Simulation summary

crystal & space group & functional & remark & result \\
\hline
Ni5Cu2 & C2/m & r2SCAN & - & unit-cell volume 150.6 Å³; number of atoms in the cell 14 \\
Mn2VS4 & P-1 & HSE06+D3 & - & unit-cell volume (14 atoms) 246.4 Å³ \\
Gd2TcGa & P6_3cm & PBE+U & - & volume of the conventional unit cell (24 atoms) 545.8 Å³ \\
Zn2CrO4 & P4122 & r2SCAN & - & volume of the unit cell (28 atoms) 290.6 Å³ \\
CsRbLi2Te2 & P4mm & optPBE-vdW & - & unit-cell volume 206.2 Å³; number of formula units Z 1 \\
GaBAsSb & R3m & rev-vdW-DF2 & - & unit cell volume (hexagonal axes, Z = 3) 242.2 Å³ \\
Ag3B5O9 & C2 & HSE06 & - & volume of the unit cell (34 atoms) 382.8 Å³ \\
BaSrPd & C2/m & r2SCAN+rVV10 & - & cell volume V 502.6 Å³; number of formula units Z 4; volume per atom 41.88 Å³ \\
Co2HfSnO6 & R3 & r2SCAN+U+rVV10 & - & unit-cell volume (hexagonal axes) 342.9 Å³; number of atoms in the cell 30; volume per atom 11.43 Å³ \\
Cu9InSn2 & P4/mmm & PBEsol & - & unit cell volume (12 atoms) 165.1 Å³; volume per atom 13.76 Å³ \\
CaSnF6 & P312 & PET-MAD-S 1.6 (machine-learned potential) & - & unit cell volume (8 atoms) 121.5 Å³ \\
sodium iron trifluoride & Cmcm & SevenNet-0 (machine-learned potential) & doubtful: it relaxed to a cell whose proportions differ from the given one's by over 8% & unit-cell volume 248.9 Å³; number of formula units Z 4; volume per atom 12.45 Å³ \\
ordered Sr0.75Ca0.25HfO3 & Pm & r2SCAN & - & conventional cell volume (20 atoms) 268.6 Å³ \\
La2Ru2GeSi & P4mm & optB88-vdW & - & cell volume 132.4 Å³; number of formula units Z 1 \\
CaYCuGa & F-43m & PET-OMat-S (machine-learned potential) & - & volume of the unit cell 361.9 Å³; number of formula units Z 4; volume per atom 22.62 Å³ \\
K2BaSbH & P4/mmm & r2SCAN+rVV10 & - & conventional cell volume (Z = 1) 153.2 Å³ \\
RuCd2 & P4/mmm & PBEsol & - & volume of the unit cell 61.85 Å³; number of atoms in the cell 3 \\
cadmium telluride & R3m & LDA & - & volume of the conventional unit cell (hexagonal axes, 18 atoms) 604.2 Å³ \\
MgHg4Se3STe & C222_1 & SevenNet-0+D3(BJ) (machine-learned potential) & - & volume of the conventional unit cell 1159 Å³; number of formula units Z 4 \\
Ag4PbBi & F-43m & PBEsol & - & unit cell volume (Z = 4) 500.7 Å³ \\
AgIn & P4/mmm & PBEsol & - & cell volume 39.51 Å³; number of atoms in the cell 2 \\
strontium orthogermanate & P2_1/c & PET-MAD-S 1.6+D3(BJ) (machine-learned potential) & - & unit cell volume 411.6 Å³; number of formula units Z 4 \\
CaCu4P2 & P4_2/mnm & r2SCAN & - & volume of the conventional unit cell (14 atoms) 198.4 Å³ \\
ZrSnO4 & Pmmm & rigid-ion Morse (force field) & - & conventional cell volume 149.0 Å³; number of formula units Z 2 \\